r2SCAN+rVV10 gives Ga$_2$MnTe$_3$S [P1, triclinic] (at 300 K) a single-grain lattice thermal conductivity κ$_l$ (a axis, 100 nm grain) of 2.4 W/m·K, a lattice thermal conductivity along the b axis within a single 100 nm grain of 2.4 W/m·K and a κ$_L$ along c in a single 100 nm grain of 2.9 W/m·K.
r2SCAN+U predicts that WLuO$_4$ [P2/c, monoclinic] (at 300 K) has a single-grain lattice thermal conductivity κ$_l$ (a axis, 100 nm grain) of 4.9 W/m·K, a lattice thermal conductivity along the b axis within a single 100 nm grain of 3.3 W/m·K and a κ$_L$ along c in a single 100 nm grain of 5.0 W/m·K.
r2SCAN+U predicts that CrVAsO6 [P42nm] (at 300 K) has a single-grain lattice thermal conductivity κ$_l$ (a axis, 100 nm grain) of 13 W/m·K, a lattice thermal conductivity along the b axis within a single 100 nm grain of 13 W/m·K and a κ$_L$ along c in a single 100 nm grain of 14 W/m·K.
r2SCAN meta-GGA predicts that lithium calcium hexafluoroaluminate [P$\bar{3}$1c, trigonal] (at 300 K) has a single-grain lattice thermal conductivity κ$_l$ (a axis, 100 nm grain) of 3.5 W/m·K, a lattice thermal conductivity along the b axis within a single 100 nm grain of 3.5 W/m·K and a κ$_L$ along c in a single 100 nm grain of 3.9 W/m·K.
r2SCAN+rVV10 predicts that Ba$_2$OS [Pmn2$_1$, orthorhombic] (at 300 K) has a single-grain lattice thermal conductivity κ$_l$ (a axis, 100 nm grain) of 2.1 W/m·K, a lattice thermal conductivity along the b axis within a single 100 nm grain of 1.4 W/m·K and a κ$_L$ along c in a single 100 nm grain of 1.5 W/m·K.
r2SCAN+rVV10 gives PdGeSeS2 [C2/m] (at 600 K) a single-grain lattice thermal conductivity κ$_l$ (a axis, 100 nm grain) of 0.61 W/m·K, a lattice thermal conductivity along the b axis within a single 100 nm grain of 12 W/m·K and a κ$_L$ along c in a single 100 nm grain of 0.56 W/m·K.
r2SCAN meta-GGA predicts that K$_2$PdS$_2$O$_8$ [P$\bar{1}$, triclinic] (at 300 K) has a lattice thermal conductivity along the b axis within a single 100 nm grain of 0.93 W/m·K.
r2SCAN meta-GGA predicts that Na$_2$GeTeO$_6$ [P$\bar{3}$1c, trigonal] (at 600 K) has a single-grain lattice thermal conductivity κ$_l$ (a axis, 100 nm grain) of 4.2 W/m·K, a lattice thermal conductivity along the b axis within a single 100 nm grain of 4.2 W/m·K and a κ$_L$ along c in a single 100 nm grain of 1.4 W/m·K.
r2SCAN meta-GGA predicts that lead diselenite [P2$_1$/c, monoclinic] (at 300 K) has a single-grain lattice thermal conductivity κ$_l$ (a axis, 100 nm grain) of 0.65 W/m·K, a lattice thermal conductivity along the b axis within a single 100 nm grain of 0.69 W/m·K and a κ$_L$ along c in a single 100 nm grain of 0.63 W/m·K.
r2SCAN+rVV10 predicts that CaYAgTe3 [Pnma] (at 300 K) has a single-grain lattice thermal conductivity κ$_l$ (a axis, 100 nm grain) of 0.59 W/m·K, a lattice thermal conductivity along the b axis within a single 100 nm grain of 1.4 W/m·K and a κ$_L$ along c in a single 100 nm grain of 0.75 W/m·K.
r2SCAN meta-GGA predicts that Ga$_4$MgO$_7$ [C2/c, monoclinic] (at 300 K) has a single-grain lattice thermal conductivity κ$_l$ (a axis, 100 nm grain) of 3.9 W/m·K, a lattice thermal conductivity along the b axis within a single 100 nm grain of 3.1 W/m·K and a κ$_L$ along c in a single 100 nm grain of 6.1 W/m·K.
r2SCAN+rVV10 gives ordered BaSe$_{1.5}$S$_{0.5}$ [P1, triclinic] (at 300 K) a single-grain lattice thermal conductivity κ$_l$ (a axis, 100 nm grain) of 1.3 W/m·K, a lattice thermal conductivity along the b axis within a single 100 nm grain of 1.2 W/m·K and a κ$_L$ along c in a single 100 nm grain of 1.4 W/m·K.
r2SCAN meta-GGA gives Pd$_2$BiLiO$_4$ [P4/nmm, tetragonal] (at 600 K) a single-grain lattice thermal conductivity κ$_l$ (a axis, 100 nm grain) of 4.7 W/m·K, a lattice thermal conductivity along the b axis within a single 100 nm grain of 4.7 W/m·K and a κ$_L$ along c in a single 100 nm grain of 1.9 W/m·K.
r2SCAN meta-GGA predicts that perovskite GaHoO$_3$ (at 600 K) has a single-grain lattice thermal conductivity κ$_l$ (a axis, 100 nm grain) of 2.8 W/m·K, a lattice thermal conductivity along the b axis within a single 100 nm grain of 3.0 W/m·K and a κ$_L$ along c in a single 100 nm grain of 2.8 W/m·K.
r2SCAN+rVV10 gives Ba2Zn2P3 [C2/m] (at 300 K) a single-grain lattice thermal conductivity κ$_l$ (a axis, 100 nm grain) of 0.85 W/m·K, a lattice thermal conductivity along the b axis within a single 100 nm grain of 1.6 W/m·K and a κ$_L$ along c in a single 100 nm grain of 0.70 W/m·K.
r2SCAN meta-GGA predicts that trilithium vanadate [Pnma, orthorhombic] (at 600 K) has a single-grain lattice thermal conductivity κ$_l$ (a axis, 100 nm grain) of 3.5 W/m·K, a lattice thermal conductivity along the b axis within a single 100 nm grain of 4.9 W/m·K and a κ$_L$ along c in a single 100 nm grain of 4.7 W/m·K.
r2SCAN meta-GGA gives cesium tetraperoxotantalate(V) [I$\bar{4}$2m, tetragonal] (at 300 K) a single-grain lattice thermal conductivity κ$_l$ (a axis, 100 nm grain) of 0.64 W/m·K, a lattice thermal conductivity along the b axis within a single 100 nm grain of 0.64 W/m·K and a κ$_L$ along c in a single 100 nm grain of 0.69 W/m·K.
r2SCAN+rVV10 gives PaSc$_3$Tl$_3$S$_8$ [R$\bar{3}$m, rhombohedral] (at 600 K) a single-grain lattice thermal conductivity κ$_l$ (a axis, 100 nm grain) of 0.82 W/m·K, a lattice thermal conductivity along the b axis within a single 100 nm grain of 0.82 W/m·K and a κ$_L$ along c in a single 100 nm grain of 0.33 W/m·K.
r2SCAN+U predicts that Ba2FeScO5 [P21/m] (at 300 K) has a single-grain lattice thermal conductivity κ$_l$ (a axis, 100 nm grain) of 2.0 W/m·K, a lattice thermal conductivity along the b axis within a single 100 nm grain of 2.9 W/m·K and a κ$_L$ along c in a single 100 nm grain of 2.0 W/m·K.
r2SCAN meta-GGA predicts that La$_2$N$_2$S [C2/c, monoclinic] (at 600 K) has a single-grain lattice thermal conductivity κ$_l$ (a axis, 100 nm grain) of 1.2 W/m·K, a lattice thermal conductivity along the b axis within a single 100 nm grain of 1.5 W/m·K and a κ$_L$ along c in a single 100 nm grain of 1.5 W/m·K.
r2SCAN+U gives CrGaO$_3$ [C2/c, monoclinic] (at 600 K) a single-grain lattice thermal conductivity κ$_l$ (a axis, 100 nm grain) of 5.2 W/m·K, a lattice thermal conductivity along the b axis within a single 100 nm grain of 6.8 W/m·K and a κ$_L$ along c in a single 100 nm grain of 9.3 W/m·K.
r2SCAN+U predicts that triclinic nickel(II) metavanadate (at 300 K) has a single-grain lattice thermal conductivity κ$_l$ (a axis, 100 nm grain) of 4.5 W/m·K, a lattice thermal conductivity along the b axis within a single 100 nm grain of 3.9 W/m·K and a κ$_L$ along c in a single 100 nm grain of 4.3 W/m·K.
r2SCAN+rVV10 predicts that BeMgTe$_2$ [Pmn2$_1$, orthorhombic] (at 300 K) has a single-grain lattice thermal conductivity κ$_l$ (a axis, 100 nm grain) of 8.2 W/m·K, a lattice thermal conductivity along the b axis within a single 100 nm grain of 5.6 W/m·K and a κ$_L$ along c in a single 100 nm grain of 5.7 W/m·K.
r2SCAN meta-GGA gives CuYSrS$_3$ [Pnma, orthorhombic] (at 600 K) a single-grain lattice thermal conductivity κ$_l$ (a axis, 100 nm grain) of 0.86 W/m·K, a lattice thermal conductivity along the b axis within a single 100 nm grain of 1.7 W/m·K and a κ$_L$ along c in a single 100 nm grain of 0.69 W/m·K.